First-principles data

| compound | symmetry | case | functional | remark | result |
|---|---|---|---|---|---|
| LaMg2 (100) on top of InP (110) | - | - | r2SCAN+rVV10 | this method failed a lab check: work of separation | ideal work of separation 2.38 J m-2 |
| RbBrF2 | R-3m | -1.5% biaxial strain in the (0001) plane | PBEsol | - | calculated minimum vertical band gap 2.888 eV |